Simulation summary

Task: estimate the BEEF-vdW result for scheelite-type LuVO4 [#88].
Answer: unit cell volume 284.3 Å³ and number of formula units Z 4